DFT results

With r2SCAN with hybrid band edges, we obtain for amorphous Ta0.6P0.4O2.5 on a GaN substrate (remark: a learned potential made the glass; this method failed a lab check: barrier for electrons) a CBO (barrier for electrons) of 1.876 eV.
Calculations on Pm-3m TaIr3(110) on F-43m BAs(110) with r2SCAN+rVV10 with HSE06 band edges (remark: this method failed a lab check: a barrier's change between two metals on one substrate) yield an electron injection barrier of 1.25 eV and a hole injection barrier of 0.50 eV.